Simulation summary

1. AgAl₂Cu₂Rh₃ (space group Pmmm): DFT-PBEsol unit cell volume 105.8 Å³, number of formula units Z 1
2. Cs₂Pd₃Se₄ (space group Fmmm): DFT-r2SCAN unit-cell volume (36 atoms) 1065 Å³
3. In₃KS₅ (space group C2/m): DFT-r2SCAN volume of the conventional unit cell (Z = 4) 870.5 Å³
4. Os₂Sc₃Si₃ (space group Cmcm): DFT-r2SCAN cell volume V (Z = 4) 540.5 Å³, volume per atom 16.89 Å³
5. Lu4Sc2CoO12 (space group P1): DFT-PBEsol unit cell volume (19 atoms) 220.7 Å³, volume per atom 11.62 Å³
6. HKMnTe (space group Cmcm): r²SCAN+rVV10 volume of the conventional unit cell 406.1 Å³, number of atoms in the cell 16
7. Co15Ni2Pd (space group P-62m): DFT-r2SCAN unit cell volume (Z = 1) 196.2 Å³
8. F₆GaNa₃ (space group Fm3̄m): SCAN conventional cell volume (Z = 4) 519.6 Å³
9. Ge₄SiSn₃ (space group C2): r²SCAN+rVV10 volume of the conventional unit cell 841.9 Å³, number of formula units Z 4, volume per atom 26.31 Å³
10. FeHfS₂ (space group P3̄1m): DFT-r2SCAN (remark: not the ground state) cell volume 195.8 Å³, number of atoms in the cell 12
11. InB3N2As2 (space group R3m): DFT-PBEsol volume of the unit cell (hexagonal axes, 24 atoms) 294.8 Å³
12. CoCs₆FeO₅ (space group Cm): PBE+U unit cell volume 699.1 Å³, number of formula units Z 2
13. As₃Cu₄PZn₄ (space group I4mm): PET-OMAD-S (machine-learned potential) unit cell volume (24 atoms) 356.4 Å³, volume per atom 14.85 Å³
14. GeTa (space group F4̄3m): PBEsol+SOC volume of the conventional unit cell 194.7 Å³, number of formula units Z 4
15. hexagonal GePd₂ (space group P6̄2m): DFT-PBEsol unit cell volume (9 atoms) 132.3 Å³
16. GeO₄Ti (space group F4̄3m): AM05 unit-cell volume 545.8 Å³, number of atoms in the cell 24, volume per atom 22.74 Å³
17. Cu6SnMoSe4S4 (space group Imm2): DFT-r2SCAN volume of the unit cell (32 atoms) 672.3 Å³
18. CdZnSe2 (space group P-4m2): DFT-PBE volume of the conventional unit cell (4 atoms) 106.1 Å³
19. PtPd5 (space group Cmmm): DFT-PBEsol cell volume 175.3 Å³, number of formula units Z 2, volume per atom 14.61 Å³
20. CdSn2Se3 (space group I4/mmm): MACE-MPA-0 (machine-learned potential) volume of the unit cell (12 atoms) 316.5 Å³
21. AgPt₃Sn₄ (space group Cmce): DFT-r2SCAN volume of the unit cell (Z = 4) 665.9 Å³, volume per atom 20.81 Å³
22. GaSiO3 (space group C2/c): r²SCANh unit cell volume 599.6 Å³, number of atoms in the cell 40
23. Se₂SrTe (space group Pm): r²SCAN+rVV10 cell volume (Z = 2) 246.2 Å³
24. Ir₃Mn₂O₈ (space group P4₃32): r²SCAN+U cell volume 640.6 Å³, number of formula units Z 4
25. AlPtZn₂ (space group Pmmn): optB86b-vdW unit cell volume 115.5 Å³, number of formula units Z 2
26. BLi₂Pd₃ (space group P4₃32): rev-vdW-DF2 unit-cell volume (24 atoms) 312.0 Å³
27. As₅Fe₁₂ (space group R32): DFT-r2SCAN unit cell volume (hexagonal axes, 51 atoms) 663.5 Å³
28. Ir2AlSi2 (space group P-3m1): PW91 unit cell volume (Z = 1) 75.67 Å³, volume per atom 15.13 Å³
29. Mg2HfGeO6 (space group R3): AM05 unit cell volume (hexagonal axes, Z = 3) 320.5 Å³
30. Bi₃Ga₂In (space group I4̄m2): PET-OMat-S (machine-learned potential) volume of the conventional unit cell 431.8 Å³, number of formula units Z 2, volume per atom 35.99 Å³
31. Sr3CaCu2 (space group P4/mmm): r²SCAN+D4 unit cell volume 198.5 Å³, number of formula units Z 1
32. Ag₂CaSSiTe₃ (space group Cm): r²SCAN+rVV10 conventional cell volume (Z = 2) 457.7 Å³